* SbAs9Cl26 in P1, gap: HSE06, wavelength: 589, thickness: 500: r²SCAN with independent particles and HSE06's gap, at 589 nm refractive index at 589 nm (for photon energies below the direct gap) 2.18, double refraction at 589 nm (if that is longer than the direct-gap wavelength) 0.619